Calculated properties

Q: What does HSEsol give for ferroelectric LiTaO₃?
A: The Debye temperature is 545 K.
In the lab, LiTaO3 (R3c) shows a Debye temperature of 452 K (diffraction, tantalum-rich crystal, X-ray Debye-Waller factor).

Q: What does HSE give for NiO in Fm-3m?
A: The Debye temperature is 632 K.
Experiment gives it a Debye temperature of 578 K (NaCl structure, from elastic constants, from measured elastic constants).